First-principles data

When BaMo2O4 (Imma) is calculated with SCAN+rVV10 (remark: doubtful), the electron effective mass is 1.10 m_e. We ran DFT-r2SCAN on orthorhombic SrCu2Se2 (Fddd) and found that its electron effective mass is 0.16 m_e. We ran SCAN on rhombohedral BaBiSbB2O7 (R3) and found that its electron effective mass is 0.62 m_e. When trigonal CdHg4Zn3Te8 (P3m1) is calculated with r2SCAN+D4 (remark: doubtful: the gap is so narrow that the bands may be inverted), the electron effective mass is 0.03 m_e. We ran DFT-r2SCAN on rhombohedral samarium oxyfluoride and found that its electron effective mass is 1.20 m_e. When orthorhombic GaSbS3 (Pnma) is calculated with r2SCAN+rVV10, the electron effective mass is 0.73 m_e. We ran DFT-PBEsol on AuAlTiSe4 (I-4) (on the lattice of AgAlTiSe4) and found that its electron effective mass is 0.58 m_e. We ran DFT-PBEsol on orthorhombic Cs2K3ClI4 (Immm) and found that its electron effective mass is 0.35 m_e. We ran MS0 on rhombohedral K3PS3 (R3m) (remark: doubtful) and found that its electron effective mass is 1.26 m_e. When Y2SnTe4 (Cm) (at 1.5 GPa) is calculated with GLLB-SC, the electron effective mass is 0.36 m_e. We ran DFT-r2SCAN on Pb6Ge4Se4TeS5 (Pm) and found that its electron effective mass is 0.24 m_e. When orthorhombic Mg14CdZnO16 (Pmmm) is calculated with DFT-r2SCAN, the electron effective mass is 0.37 m_e.